DFT results

When RbInH2 (space group Pnma) is calculated with r²SCAN, the total spin moment is 0.00 μB per formula unit.
When Pd7Ni3 (space group C2/m) is calculated with LDA, the magnetic moment is 4.54 μB/formula unit.
We ran r2SCAN+U on orthorhombic Al$_{2}$VO$_{4}$ (aluminum vanadium oxide) (space group Imma) and found that its magnetic moment is 0.00 μB per formula unit.
When orthorhombic Rb$_{5}$YO$_{4}$ (rubidium yttrium oxide) (space group Pmmn) is calculated with r²SCAN, the total magnetic moment per formula unit is 0.00 μB.
We ran r2SCAN+U+rVV10 on monoclinic NaTl$_{2}$CrBr$_{6}$ (sodium thallium chromium bromide) (space group P2$_{1}$/c) and found that its total spin moment per formula unit is 3.0 μB.
When tetragonal HgBr$_{2}$ (mercury bromide) (space group P4$_{2}$/mnm) is calculated with r2SCAN+rVV10, the magnetic moment per formula unit is 0.00 μB.
We ran r²SCAN on trigonal Li-Ba-Sn compound LiBa$_{2}$Sn$_{6}$ (space group P$\bar{3}$m1) and found that its net moment per formula unit is 0.00 μB.
When cubic CaIrP (calcium iridium phosphide) (space group P2$_{1}$3) is calculated with r²SCAN, the total magnetic moment is 0.00 μB/formula unit.